Simulation summary

Formula	Space group	Functional	Remark	Result
NiYGe	P63/mmc, hexagonal	r²SCAN	doubtful: it relaxed to a cell whose proportions differ from the given one's by over 8%	volume of the unit cell (6 atoms) 112.0 Å³
Cu2ZnSiS4 (CZSiS)	Pc, monoclinic	HSE06	-	volume of the unit cell (Z = 2) 293.8 Å³; volume per atom 18.36 Å³
PrPt	Pnma	r2SCAN+D4	-	volume of the unit cell 195.2 Å³; number of atoms in the cell 8
SnCl2F	I4/mmm	PET-OMat-S+D3(BJ) (machine-learned potential)	-	volume of the unit cell 478.5 Å³; number of atoms in the cell 16
Ti3Cu3Ga2	Pmmm	r²SCAN	-	volume of the unit cell (Z = 1) 114.1 Å³; volume per atom 14.26 Å³
NbTi3ZrN5	I4mm, tetragonal	r²SCAN	-	volume of the unit cell (Z = 2) 206.5 Å³; volume per atom 10.32 Å³
LiScBaSSe2	Cmcm, orthorhombic	vdW-DF3-opt1	-	volume of the unit cell (24 atoms) 546.4 Å³
ZrAl2BaO6	P21/c, monoclinic	rigid-ion Morse (force field)	-	volume of the unit cell 265.5 Å³; number of atoms in the cell 20
MgAl2	Cmcm	PBE+D3(BJ)	-	volume of the unit cell (12 atoms) 213.3 Å³
WNb	Cmm2, orthorhombic	PBE	-	volume of the unit cell (12 atoms) 204.3 Å³
Ru2MoNb3	Cmmm, orthorhombic	PET-OMat-S (machine-learned potential)	-	volume of the unit cell 196.2 Å³; number of formula units Z 2
WPbSrO6	P312, trigonal	r²SCAN	-	volume of the unit cell 136.5 Å³; number of atoms in the cell 9
CaPbMoO5	Imm2	r2SCAN+rVV10	-	volume of the unit cell 277.3 Å³; number of atoms in the cell 16
8H-carborundum	-	r²SCAN	-	volume of the unit cell (16 atoms) 165.3 Å³
As2Te2S	P21/c	r2SCAN+rVV10	-	volume of the unit cell 565.2 Å³; number of atoms in the cell 20; volume per atom 28.26 Å³
BaBi3	C2/m	r2SCAN+rVV10	-	volume of the unit cell (16 atoms) 595.8 Å³
TlRb2Br3	Immm, orthorhombic	r²SCAN	-	volume of the unit cell (Z = 2) 480.0 Å³; volume per atom 40.00 Å³
Zr2HgGa	P4/mmm	PBEsol	-	volume of the unit cell (4 atoms) 77.00 Å³
IrRh14Ni	Amm2, orthorhombic	r²SCAN	-	volume of the unit cell (Z = 2) 436.2 Å³
Ni5Cr	Amm2, orthorhombic	MACE-MPA-0 (machine-learned potential)	-	volume of the unit cell (Z = 2) 131.5 Å³; volume per atom 10.96 Å³
Gd2VO5	Pna21	r2SCAN+U	-	volume of the unit cell 423.7 Å³; number of formula units Z 4; volume per atom 13.24 Å³
Al4NiYGe2	R-3m, rhombohedral	r²SCAN	-	volume of the unit cell (hexagonal axes) 442.6 Å³; number of atoms in the cell 24
Al8Cu2Ni2PtCo3	I4mm, tetragonal	r²SCAN	-	volume of the unit cell 392.5 Å³; number of formula units Z 2
YLaB4C4	P4/m, tetragonal	MACE-MPA-0 (machine-learned potential)	-	volume of the unit cell 108.3 Å³; number of formula units Z 1
antifluorite Li2Te	Fm-3m	PBEsol	-	volume of the unit cell 268.0 Å³; number of atoms in the cell 12
rock-salt YN	Fm-3m	PBEsol	-	volume of the unit cell (Z = 4) 114.5 Å³; volume per atom 14.31 Å³
CuGaTe2 (copper gallium ditelluride)	R-3m, rhombohedral	r2SCAN+D4	-	volume of the unit cell (hexagonal axes) 266.7 Å³; number of atoms in the cell 12
MgInB4	P6/mmm	r²SCAN	-	volume of the unit cell (Z = 1) 61.95 Å³
HfRb3SbS2	Cm, monoclinic	PBE	-	volume of the unit cell 509.3 Å³; number of formula units Z 2
Ta3InS6	P63/mcm, hexagonal	r²SCAN	-	volume of the unit cell 459.4 Å³; number of formula units Z 2
antifluorite sodium monoxide	-	PBE	-	volume of the unit cell (Z = 4) 174.6 Å³; volume per atom 14.55 Å³
Ni2La2GeP	P-6m2, hexagonal	LAK	-	volume of the unit cell 126.1 Å³; number of formula units Z 1; volume per atom 21.02 Å³